Task: estimate the r²SCAN result for Y6WSe12 (R-3).
Answer: conventional cell volume (hexagonal axes, 57 atoms) 1518 Å³

Q: What does r²SCAN give for NaTl (P63/mmc)?
A: The volume of the unit cell is 236.8 Å³ and the number of formula units Z is 4.

Task: estimate the HSE06 result for monoclinic ordered MgGeAs<sub>0.5</sub>P<sub>1.5</sub> (C2).
Answer: conventional cell volume (16 atoms) 362.6 Å³

Task: estimate the GGA-PBEsol result for rhombohedral ordered MgS<sub>0.4</sub>Se<sub>0.4</sub>Te<sub>0.2</sub> (R3m).
Answer: cell volume V (hexagonal axes, 30 atoms) 777.8 Å³

Q: What does optB86b-vdW give for orthorhombic TaNb<sub>3</sub>Ru<sub>2</sub> (Amm2)?
A: The cell volume is 198.5 Å³ and the number of formula units Z is 2.

Q: What does AM05 give for monoclinic ordered Rb<sub>0.5</sub>Cs<sub>0.5</sub>AgAuP (C2)?
A: The cell volume V is 512.7 Å³ and the number of atoms in the cell is 16.

Task: estimate the AM05 result for hexagonal Sc<sub>4</sub>SnN<sub>2</sub>S (P-6m2).
Answer: volume of the unit cell (Z = 1) 122.5 Å³ and volume per atom 15.31 Å³

Task: estimate the PET-OMat (a learned potential that was trained on PBE), at its own relaxed structure and not DFT's result for cotunnite-type tin(II) chloride.
Answer: volume of the unit cell 369.5 Å³, number of atoms in the cell 12 and volume per atom 30.79 Å³

Task: estimate the r²SCAN result for rhombohedral Tl<sub>3</sub>Sc<sub>5</sub>O<sub>12</sub> (R-3).
Answer: unit cell volume (hexagonal axes, Z = 6) 1561 Å³

Q: What does r²SCAN give for monoclinic Y<sub>2</sub>Ir<sub>2</sub>Al<sub>3</sub> (C2/m)?
A: The unit cell volume (14 atoms) is 267.7 Å³.

Task: estimate the GGA-PBEsol result for calcite-type InBO3 (R-3c).
Answer: cell volume (hexagonal axes, 30 atoms) 315.4 Å³

Q: What does PET-OMat-S (machine-learned potential) give for Rb2ThCl4IBr (Cm)?
A: The volume of the unit cell is 704.9 Å³ and the number of formula units Z is 2.

Task: estimate the GGA-PBEsol result for cubic NaPbHfNbO<sub>6</sub> (F-43m).
Answer: volume of the unit cell 526.6 Å³, number of formula units Z 4 and volume per atom 13.16 Å³

Task: estimate the GGA-PBE result for GdBi2O4I (P4/mmm).
Answer: conventional cell volume (8 atoms) 154.1 Å³

Task: estimate the GGA-PBEsol result for trigonal BaNa<sub>2</sub>S<sub>2</sub> (P-3m1).
Answer: volume of the conventional unit cell 132.3 Å³ and number of atoms in the cell 5

Q: What does GGA-PBEsol give for MnVO4 (Cmmm)?
A: The unit cell volume is 112.2 Å³, the number of formula units Z is 2 and the volume per atom is 9.353 Å³.

Q: What does MACE-MPA-0 (machine-learned potential) give for tetragonal RhCu<sub>2</sub> (I4/mmm)?
A: The volume of the conventional unit cell (Z = 2) is 77.24 Å³.

Task: estimate the GGA-PBE result for cubic disodium sulfide.
Answer: unit cell volume (Z = 4) 283.1 Å³

Task: estimate the r²SCAN result for cubic Ra<sub>2</sub>PtCmO<sub>6</sub> (Fm-3m).
Answer: cell volume 620.8 Å³ and number of atoms in the cell 40

Task: estimate the BEEF-vdW result for trigonal Sn<sub>2</sub>TiTe<sub>6</sub> (P-3m1).
Answer: volume of the conventional unit cell (Z = 1) 294.8 Å³

Task: estimate the r²SCAN result for rhombohedral Li<sub>4</sub>Cd<sub>5</sub>As<sub>5</sub> (R3m).
Answer: volume of the unit cell (hexagonal axes, Z = 3) 911.4 Å³

Q: What does rev-vdW-DF2 give for SbNbCl4I4 (Imm2)?
A: The volume of the unit cell is 659.5 Å³ and the number of formula units Z is 2.

Q: What does r²SCAN+rVV10 give for orthorhombic Sr<sub>2</sub>AlSnTe<sub>5</sub> (Cmc2<sub>1</sub>)?
A: The volume of the conventional unit cell (36 atoms) is 1185 Å³ and the volume per atom is 32.93 Å³.

Q: What does BLYP give for tetragonal Zr<sub>2</sub>PtNiGe<sub>2</sub> (P-4m2)?
A: The volume of the conventional unit cell (Z = 1) is 116.2 Å³.

Q: What does PBE+D2 give for InBNP (P-6m2)?
A: The volume of the conventional unit cell is 65.43 Å³, the number of formula units Z is 1 and the volume per atom is 16.36 Å³.

Task: estimate the r²SCAN result for tetragonal Sc<sub>2</sub>Pt<sub>2</sub>In (P4/mbm).
Answer: unit cell volume 190.3 Å³ and number of formula units Z 2

Task: estimate the PET-OMat-S (machine-learned potential) result for cristobalite-type boron orthophosphate (I-4).
Answer: cell volume 131.9 Å³, number of formula units Z 2 and volume per atom 10.99 Å³

Task: estimate the r²SCAN result for monoclinic La<sub>3</sub>Mg<sub>7</sub>Ir<sub>4</sub> (C2/m).
Answer: volume of the conventional unit cell (28 atoms) 603.4 Å³

Task: estimate the GGA-PBEsol result for Hg2SbI (P3m1).
Answer: volume of the unit cell (Z = 1) 128.3 Å³

Q: What does r²SCAN give for Ti4Al3 (P6/mmm)?
A: The unit cell volume is 113.2 Å³ and the number of formula units Z is 1.

Task: estimate the r²SCAN result for cubic HfNb<sub>3</sub>C<sub>4</sub> (Pm-3m).
Answer: cell volume (Z = 1) 92.16 Å³

Q: What does LDA give for gray elemental selenium (remark: doubtful: it relaxed to a cell whose proportions differ from the given one's by over 8%)?
A: The volume of the conventional unit cell is 68.47 Å³, the number of atoms in the cell is 3 and the volume per atom is 22.82 Å³.